{"formula": "Co₅Ni₄C", "sg": "Immm, orthorhombic", "xc": "DFT-r2SCAN", "unit cell volume [Å³]": 207.0, "number of atoms in the cell": 20}
{"formula": "PdAl", "sg": "P213", "xc": "DFT-PBEsol", "cell volume V [Å³]": 114.1, "number of formula units Z": 4}